Computed values

r2SCAN+rVV10 predicts that Ba3SiO5(112) with a SrMg(100) overlayer has a shortest nearest-neighbour distance across the interface of 1.95 angstrom and an interface dipole barrier of 3.35 eV.
r2SCAN predicts that Zn2MoO4(SeO3) (space group P21) has an electron effective mass for density of states calculations of 3.9 m₀, a conduction band effective density of states N_c at 300 K of 1.9e+20 cm⁻³, an energy difference between the first and second conduction bands of 0.00 eV, a m_h of 5.1 m₀, a valence-band density-of-states effective mass of 7.0 m₀ and an effective valence band density of states (300 K) of 4.7e+20 cm⁻³.